DFT results

Ti4GaAsN2 (P-6m2)
functional: r²SCAN
plasma frequency: 2.81 eV
rms Fermi velocity: 3.01 ×10⁵ m/s
resistivity times mean free path: 21.2 ×10⁻¹⁶ Ω m²
lowest plasma frequency: 2.54 eV
highest plasma frequency: 2.94 eV
resistivity times mean free path along best axis: 19.0 ×10⁻¹⁶ Ω m²

CeSbTe (P4/nmm)
functional: r2SCAN+rVV10
plasma frequency: 2.56 eV
rms Fermi velocity: 3.14 ×10⁵ m/s
resistivity times mean free path: 36.2 ×10⁻¹⁶ Ω m²
lowest plasma frequency: 0.51 eV
highest plasma frequency: 3.11 eV
resistivity times mean free path along best axis: 25.4 ×10⁻¹⁶ Ω m²

Cu2Fr2Te4V (C222)
functional: r2SCAN+rVV10
plasma frequency: 1.19 eV
rms Fermi velocity: 2.58 ×10⁵ m/s
resistivity times mean free path: 90.3 ×10⁻¹⁶ Ω m²
lowest plasma frequency: 0.36 eV
highest plasma frequency: 1.46 eV
resistivity times mean free path along best axis: 60.8 ×10⁻¹⁶ Ω m²

Cu9LaZn2 (I41/amd)
functional: r²SCAN
plasma frequency: 3.92 eV
rms Fermi velocity: 4.26 ×10⁵ m/s
resistivity times mean free path: 15.0 ×10⁻¹⁶ Ω m²
lowest plasma frequency: 3.57 eV
highest plasma frequency: 4.55 eV
resistivity times mean free path along best axis: 11.9 ×10⁻¹⁶ Ω m²

CaMg3Zn8 (R3m)
functional: r²SCAN
plasma frequency: 5.44 eV
rms Fermi velocity: 8.66 ×10⁵ m/s
resistivity times mean free path: 15.3 ×10⁻¹⁶ Ω m²
lowest plasma frequency: 5.35 eV
highest plasma frequency: 5.62 eV
resistivity times mean free path along best axis: 14.4 ×10⁻¹⁶ Ω m²

Sb2Ti3 (Pnma)
functional: r²SCAN
plasma frequency: 1.20 eV
rms Fermi velocity: 1.45 ×10⁵ m/s
resistivity times mean free path: 52.7 ×10⁻¹⁶ Ω m²
lowest plasma frequency: 1.15 eV
highest plasma frequency: 1.22 eV
resistivity times mean free path along best axis: 51.9 ×10⁻¹⁶ Ω m²

MgIrCuZn (Pmmm)
functional: r²SCAN
plasma frequency: 5.77 eV
rms Fermi velocity: 8.40 ×10⁵ m/s
resistivity times mean free path: 12.7 ×10⁻¹⁶ Ω m²
lowest plasma frequency: 5.26 eV
highest plasma frequency: 6.30 eV
resistivity times mean free path along best axis: 10.7 ×10⁻¹⁶ Ω m²

B2C3Th3 (P2/m)
functional: r²SCAN
plasma frequency: 3.45 eV
rms Fermi velocity: 5.01 ×10⁵ m/s
resistivity times mean free path: 21.9 ×10⁻¹⁶ Ω m²
lowest plasma frequency: 2.16 eV
highest plasma frequency: 4.20 eV
resistivity times mean free path along best axis: 15.9 ×10⁻¹⁶ Ω m²

GaGdPd2 (Pnma)
functional: r²SCAN
plasma frequency: 3.37 eV
rms Fermi velocity: 3.93 ×10⁵ m/s
resistivity times mean free path: 18.3 ×10⁻¹⁶ Ω m²
lowest plasma frequency: 2.90 eV
highest plasma frequency: 4.00 eV
resistivity times mean free path along best axis: 13.3 ×10⁻¹⁶ Ω m²

ordered Sc2Te2.5S0.5 (C2/m)
functional: r2SCAN+rVV10
plasma frequency: 1.49 eV
rms Fermi velocity: 3.49 ×10⁵ m/s
resistivity times mean free path: 82.1 ×10⁻¹⁶ Ω m²
lowest plasma frequency: 1.21 eV
highest plasma frequency: 1.80 eV
resistivity times mean free path along best axis: 61.7 ×10⁻¹⁶ Ω m²

La6PS2Te3 (C2/m)
functional: r2SCAN+rVV10
plasma frequency: 2.55 eV
rms Fermi velocity: 4.41 ×10⁵ m/s
resistivity times mean free path: 35.4 ×10⁻¹⁶ Ω m²
lowest plasma frequency: 1.71 eV
highest plasma frequency: 2.91 eV
resistivity times mean free path along best axis: 28.3 ×10⁻¹⁶ Ω m²

Y2PdCu4Ga3 (P-4m2)
functional: r²SCAN
plasma frequency: 4.88 eV
rms Fermi velocity: 5.18 ×10⁵ m/s
resistivity times mean free path: 11.7 ×10⁻¹⁶ Ω m²
lowest plasma frequency: 3.26 eV
highest plasma frequency: 5.52 eV
resistivity times mean free path along best axis: 9.23 ×10⁻¹⁶ Ω m²

YbRu2Ge2 (I4/mmm)
functional: r²SCAN
plasma frequency: 2.63 eV
rms Fermi velocity: 1.95 ×10⁵ m/s
resistivity times mean free path: 18.3 ×10⁻¹⁶ Ω m²
lowest plasma frequency: 1.97 eV
highest plasma frequency: 2.91 eV
resistivity times mean free path along best axis: 15.9 ×10⁻¹⁶ Ω m²

InNTiY2 (P4/mmm)
functional: r²SCAN
plasma frequency: 1.90 eV
rms Fermi velocity: 2.77 ×10⁵ m/s
resistivity times mean free path: 40.1 ×10⁻¹⁶ Ω m²
lowest plasma frequency: 1.72 eV
highest plasma frequency: 2.22 eV
resistivity times mean free path along best axis: 29.4 ×10⁻¹⁶ Ω m²

Ir2La3RhSn3 (P-62m)
functional: r²SCAN
plasma frequency: 2.70 eV
rms Fermi velocity: 2.80 ×10⁵ m/s
resistivity times mean free path: 22.2 ×10⁻¹⁶ Ω m²
lowest plasma frequency: 2.52 eV
highest plasma frequency: 3.04 eV
resistivity times mean free path along best axis: 16.6 ×10⁻¹⁶ Ω m²

FeCl4 (iron tetrachloride) (Cmmm)
functional: r2SCAN+U+rVV10
plasma frequency: 1.92 eV
rms Fermi velocity: 2.82 ×10⁵ m/s
resistivity times mean free path: 46.7 ×10⁻¹⁶ Ω m²
lowest plasma frequency: 0.41 eV
highest plasma frequency: 2.88 eV
resistivity times mean free path along best axis: 27.9 ×10⁻¹⁶ Ω m²

V4Rh3Pt2 (C2/m)
functional: r²SCAN
plasma frequency: 2.51 eV
rms Fermi velocity: 2.10 ×10⁵ m/s
resistivity times mean free path: 18.2 ×10⁻¹⁶ Ω m²
lowest plasma frequency: 2.11 eV
highest plasma frequency: 2.75 eV
resistivity times mean free path along best axis: 15.9 ×10⁻¹⁶ Ω m²

GaIrSc2 (P4/mmm)
functional: r²SCAN
plasma frequency: 4.23 eV
rms Fermi velocity: 4.57 ×10⁵ m/s
resistivity times mean free path: 14.0 ×10⁻¹⁶ Ω m²
lowest plasma frequency: 4.12 eV
highest plasma frequency: 4.44 eV
resistivity times mean free path along best axis: 14.0 ×10⁻¹⁶ Ω m²

Fe2CoAl2B2 (Cmmm)
functional: r²SCAN
plasma frequency: 2.93 eV
rms Fermi velocity: 3.45 ×10⁵ m/s
resistivity times mean free path: 20.9 ×10⁻¹⁶ Ω m²
lowest plasma frequency: 2.36 eV
highest plasma frequency: 3.72 eV
resistivity times mean free path along best axis: 13.1 ×10⁻¹⁶ Ω m²

BS3Te4Y8 (R-3m)
functional: r2SCAN+rVV10
plasma frequency: 2.44 eV
rms Fermi velocity: 4.26 ×10⁵ m/s
resistivity times mean free path: 38.9 ×10⁻¹⁶ Ω m²
lowest plasma frequency: 1.58 eV
highest plasma frequency: 2.78 eV
resistivity times mean free path along best axis: 30.7 ×10⁻¹⁶ Ω m²

Ta6CrRu5 (Cmmm)
functional: r²SCAN
plasma frequency: 3.92 eV
rms Fermi velocity: 3.21 ×10⁵ m/s
resistivity times mean free path: 11.8 ×10⁻¹⁶ Ω m²
lowest plasma frequency: 3.19 eV
highest plasma frequency: 4.49 eV
resistivity times mean free path along best axis: 9.03 ×10⁻¹⁶ Ω m²

CaCuAgSn2 (I-4m2)
functional: r²SCAN
plasma frequency: 5.64 eV
rms Fermi velocity: 9.30 ×10⁵ m/s
resistivity times mean free path: 14.7 ×10⁻¹⁶ Ω m²
lowest plasma frequency: 5.12 eV
highest plasma frequency: 6.56 eV
resistivity times mean free path along best axis: 11.0 ×10⁻¹⁶ Ω m²

La2Ni4AuSn3 (P-4m2)
functional: r²SCAN
plasma frequency: 3.80 eV
rms Fermi velocity: 3.81 ×10⁵ m/s
resistivity times mean free path: 14.1 ×10⁻¹⁶ Ω m²
lowest plasma frequency: 2.60 eV
highest plasma frequency: 4.27 eV
resistivity times mean free path along best axis: 11.2 ×10⁻¹⁶ Ω m²

Li2BaCu2P2 (R-3m)
functional: r²SCAN
plasma frequency: 2.24 eV
rms Fermi velocity: 4.65 ×10⁵ m/s
resistivity times mean free path: 47.2 ×10⁻¹⁶ Ω m²
lowest plasma frequency: 1.83 eV
highest plasma frequency: 2.43 eV
resistivity times mean free path along best axis: 40.4 ×10⁻¹⁶ Ω m²